Computed values

Task: estimate the HSE06 result for PuZn2 in Fd-3m.
Answer: conventional cell volume (Z = 8) 470.1 Å³

Q: What does PBEsol give for GaAl2P2N in Imm2, orthorhombic?
A: The unit cell volume (Z = 2) is 200.3 Å³.

Task: estimate the PBEsol result for rubidium tetrafluoroaluminate in P4/mmm, tetragonal.
Answer: unit-cell volume 85.20 Å³ and number of formula units Z 1

Task: estimate the PBE result for V2PtNiSi4 in Pm.
Answer: volume of the unit cell (8 atoms) 114.4 Å³ and volume per atom 14.30 Å³

Q: What does r2SCAN+rVV10 give for KAgI2 in C2/c?
A: The unit cell volume is 2426 Å³ and the number of formula units Z is 16.

Q: What does PET-OMat-S (machine-learned potential) give for V5Ru4Ir in P4/mmm, tetragonal?
A: The cell volume V (Z = 1) is 137.4 Å³ and the volume per atom is 13.74 Å³.

Q: What does MACE-MPA-0 (machine-learned potential) give for Mo2Ge3 in C2/m?
A: The volume of the conventional unit cell is 341.3 Å³ and the number of atoms in the cell is 20.

Q: What does PW91 give for 2H-Si0.5Ge0.5?
A: The volume of the unit cell (4 atoms) is 88.42 Å³.